First-principles data

When Pa2NpO6 in P-3m1 is calculated with r2SCAN+U, the magnetic moment is 0.56 μB per atom.
We ran DFT (r2SCAN) on LaRhIrO6 in P-31c and found that its field gradient Vzz (La) is -7.63 ×10²¹ V/m², its field gradient's asymmetry (La) is 0.00, its quadrupole coupling size (La) is 38.0 MHz, its highest NQR line (La) is 8.15 MHz and its field gradient's asymmetry (Rh) is 0.00.